First-principles data

When BiCo2NaO6 (space group R3) is calculated with r2SCAN, the net moment per formula unit is 0.00 μB.

When Rb2SnSiTe4 (space group P21/c) is calculated with r2SCAN+rVV10, the total magnetic moment is 0.00 μB per formula unit.

When Cs3RbHf2O6 (space group Ama2) is calculated with r2SCAN, the magnetic moment is 0.00 μB per formula unit.

We ran HSEsol on B2C2Ca (space group I4/mcm) and found that its total magnetic moment is 0.00 μB per formula unit.

When F2H4NiO2 (space group C2/m) is calculated with PBE0-1/3 (remark: another spin order may be lower), the magnetic moment is 2.00 μB per formula unit.

We ran PBEsol on Zn11Cr4TiN16 (space group P-4) and found that its total magnetic moment per formula unit is 1.87 Bohr magnetons.

We ran PBEsol on Fe2Pd8Sb (space group C2/m) and found that its magnetic moment per formula unit is 7.74 μB.

When Al3CrO6 (space group P-1) is calculated with r2SCAN+U, the total magnetic moment per formula unit is 0.00 Bohr magnetons.

We ran r2SCAN+rVV10 on Mg2Sb2Zn (space group P3m1) and found that its total magnetic moment per formula unit is 0.00 μB.

We ran r2SCAN+rVV10 on Na2Al2SnAs4 (space group P-421m) and found that its net moment is 0.00 μB/formula unit.

We ran LDA on CoMn2Ni (space group Pmm2) and found that its magnetic moment is 0.10 μB/formula unit.

When BaPd2Si (space group Pnma) is calculated with PBEsol, the total magnetic moment is 0.00 μB per formula unit.